First-principles data

Formula; Space group; Theory; Unit-cell volume [Å³]; Number of atoms in the cell; Volume per atom [Å³]
Ti4Ir2Ru; P-1; r2SCAN meta-GGA; 206.6; 14; 14.76